Computed values

Compound; Symmetry; System; Functional; Result
cubic LiNi₂; #227; -; PBEsol+DMFT; coefficient of the T-linear term in the electronic heat capacity 13.440 mJ/(mol K²)
half-Heusler ZrCoSb; -; -; r2SCAN; "Cv(50 K) 14.7 J/(mol K); Cv(100 K) 43.2 J/(mol K); Cv(200 K) 64.2 J/(mol K); Cv(298 K) 69.6 J/(mol K); Cv(600 K) 73.5 J/(mol K); Cv(1000 K) 74.4 J/(mol K)"
orthorhombic MgLa₂Co₂; #65; -1.2% uniaxial strain parallel to [001]; PBEsol+DMFT; coefficient of the T-linear term in the electronic heat capacity 19.370 mJ/(mol K²)
cubic ScZrRuPd; #216; -; r2SCAN; "ΔE_hull 94 meV atom⁻¹; cohesive energy 5.75 eV per atom; N(EF) 0.69 per eV per atom; bare linear specific-heat coefficient γb 6.52 mJ/(mol K²); volumetric mass density 8.16 g/cm³"